Ba3YIr2O9 (P63/mmc) | HSE06 | sizes of the largest moments within atomic spheres (Ir) 0.19 μB
F6LiNbRb (P-31c) | HSE06 | sizes of the largest moments within atomic spheres (Nb) 0.50 μB
Mg3V5O4(BO3)4 (P1) | HSE06 | sizes of the largest moments within atomic spheres (V) 2.03 μB
BiBr8Co2Cs (R-3) | HSE06 | sizes of the largest moments within atomic spheres (Co) 2.58 μB
Br8CsMnTl2 (P2/m) | HSE06 | sizes of the largest moments within atomic spheres (Mn) 3.72 μB
Cl8MoRbTl2 (P2/m) | HSE06 | sizes of the largest moments within atomic spheres (Mo) 1.76 μB | sizes of the largest moments within atomic spheres (Tl) 0.19 μB
ordered Ta0.5Nb0.5S2 (Pm) | HSE06 | sizes of the largest moments within atomic spheres (Nb) 0.54 μB | sizes of the largest moments within atomic spheres (Ta) 0.11 μB
K2NiF4-type F4MnRb2 | HSE06 | sizes of the largest moments within atomic spheres (Mn) 4.26 μB
sillenite Bi12O20Zn | HSE06 | sizes of the largest moments within atomic spheres (O) 0.16 μB
FFeO (P21/c) | HSE06 | sizes of the largest moments within atomic spheres (Fe) 3.86 μB [lab value: FFeO (tetragonal, P42/mnm): ordered moment = 4.8 μB (for Fe, neutron diffraction)]
Fe2P2O7 (P21/c) | HSE06 | sizes of the largest moments within atomic spheres (Fe) 3.44 μB
Br4Cl2K2V (C2/m) | HSE06 | sizes of the largest moments within atomic spheres (V) 0.96 μB
K6PaO6 (R-3) | HSE06 | sizes of the largest moments within atomic spheres (O) 0.15 μB
CaNiO7P2 (P-1) | HSE06 | sizes of the largest moments within atomic spheres (Ni) 1.76 μB
Li12Mo5O17 (P-1) | HSE06 | sizes of the largest moments within atomic spheres (Mo) 0.93 μB
FeIrO6Zn (P-31c) | HSE06 | sizes of the largest moments within atomic spheres (Fe) 3.40 μB | sizes of the largest moments within atomic spheres (Ir) 1.09 μB | sizes of the largest moments within atomic spheres (O) 0.33 μB